Simulation summary

Formula; Space group; Case; Method; Remark; Calculated forbidden gap width at the crystal surface [eV]
SrCu2O3; Cmmm; (110) surface, ending in half a plane of Sr over O; r2SCAN; -; 0.72
Nb2CaO6 (010) surface; C2/m; Nb2CaO6 termination above Nb2CaO6; r2SCAN; -; 3.79
alpha-TaBiO4 (101) surface; -; Bi termination above O; r2SCAN; -; 3.42
MoSc6O12 (0001) surface; R-3; 3 O termination above 3 O and 3 Sc; r2SCAN; -; 2.81
Ba3Ge2B6O16; P-1; (011) surface, ending in O over O and B; r2SCAN; -; 4.84
Sr4Te3S (121) surface; P2/c; Sr termination above Sr2Te3S; r2SCAN+rVV10; -; 2.07
FeMnSi2O6 (110) surface; C2/c; O termination above Mn; r2SCAN+U; -; 3.04
BeMgSe2 (102) surface; I-42d; Se termination above Mg2Be2Se2; r2SCAN; -; 3.26
BaSrMgSbP; Cmc21; (010) surface, ending in Ba over P; r2SCAN+rVV10; -; 0.92
ZrCuSiAs-type MnLaAsO (100) surface; -; MnLaAsO termination above MnLaAsO; r2SCAN; -; 0.78
V3GaO8 (010) surface; Cm; V3GaO8 termination above V3GaO8; r2SCAN+U; -; 0.66
Pr4Na2O2Cl9 (10-1) surface; P21/m; 2 Cl termination above Cl; r2SCAN; 4f levels left out; 0.91
TiGe2O6 (11-1) surface; C2/c; O termination above Ge; r2SCAN; -; 3.46
FeSbO2F2; C2/c; (110) surface, ending in half a plane of F over half a plane of Fe, F, half a plane of F and SbO; r2SCAN+U; -; 1.36
SrGeTeO6 (11-20) surface; P312; 2 O termination above O; r2SCAN; -; 2.47
KHTeOF4 (10-1) surface; P21; 2 F termination above Te; r2SCAN; -; 5.70
CuBS2; P21; (10-1) surface, ending in Cu over S; r2SCAN; -; 1.20
BiCd2O2(AsO4); Cmc21; (010) surface, ending in 2 O over OAs; r2SCAN; -; 2.83
CuTi2O2(PO4)2; P21/c; (10-2) surface, ending in O over Ti; r2SCAN; -; 1.24
Na3As-type Na3P (10-11) surface; -; Na termination above 2 Na; r2SCAN; -; 0.74
galena (PbS); Fm-3m; (111) face, half a layer of Pb termination above S; r2SCAN+rVV10; -; 0.59